{"compound": "indium monoselenide (InSe)", "space_group": "Pnnm, orthorhombic", "method": "GGA-PBEsol", "cell volume V (Z = 4) [Å³]": 202.9}
{"compound": "Pb3SnGe4Te8", "space_group": "Cm", "method": "r²SCAN+rVV10", "cell volume V (32 atoms) [Å³]": 966.4}
{"compound": "IrNi3Ge2Si2", "space_group": "Pm, monoclinic", "method": "revPBE", "cell volume V [Å³]": 110.7, "number of atoms in the cell": 8}
{"compound": "Mg6Zr2NbPb3", "space_group": "C2/m", "method": "r2SCAN meta-GGA", "cell volume V (24 atoms) [Å³]": 514.7}
{"compound": "Y3VBe2B12", "space_group": "Pbam, orthorhombic", "method": "r2SCAN meta-GGA", "cell volume V (Z = 4) [Å³]": 698.4, "volume per atom [Å³]": 9.700}
{"compound": "Mo2Al", "space_group": "P-3m1, trigonal", "method": "HSEsol", "cell volume V (Z = 1) [Å³]": 44.64}
{"compound": "MgZnO2", "space_group": "R-3m", "method": "PBEsol+D3", "cell volume V (hexagonal axes, 24 atoms) [Å³]": 225.7}
{"compound": "SrAg2GeS4", "space_group": "Pmn2_1, orthorhombic", "method": "SevenNet-l3i5 (machine-learned potential)", "cell volume V (Z = 2) [Å³]": 401.6, "volume per atom [Å³]": 25.10}
{"compound": "AlB2-type zirconium diboride", "method": "optB86b-vdW", "cell volume V [Å³]": 30.71, "number of atoms in the cell": 3}
{"compound": "AgCu7O4", "space_group": "R-3m, rhombohedral", "method": "GGA-PBE", "cell volume V (hexagonal axes) [Å³]": 506.1, "number of atoms in the cell": 36}
{"compound": "ZnHgSe2", "space_group": "P-4m2, tetragonal", "method": "SCAN", "cell volume V (4 atoms) [Å³]": 102.5, "volume per atom [Å³]": 25.61}
{"compound": "In2GeSiO6", "space_group": "P312, trigonal", "method": "HSE06 hybrid DFT", "cell volume V [Å³]": 139.7, "number of atoms in the cell": 10}
{"compound": "Ruddlesden-Popper strontium orthotitanate", "space_group": "I4/mmm, tetragonal", "method": "r2SCAN meta-GGA", "cell volume V (Z = 2) [Å³]": 190.7, "volume per atom [Å³]": 13.62}
{"compound": "C7H14CdN2O11P2", "space_group": "P-1, triclinic", "method": "r²SCAN+rVV10", "cell volume V [Å³]": 666.7, "number of atoms in the cell": 74}
{"compound": "TaMoN2", "space_group": "P-6m2", "method": "r2SCAN meta-GGA", "cell volume V (8 atoms) [Å³]": 83.60}
{"compound": "AgIn", "space_group": "P2_1/m, monoclinic", "method": "HISS", "cell volume V [Å³]": 83.94, "number of atoms in the cell": 4}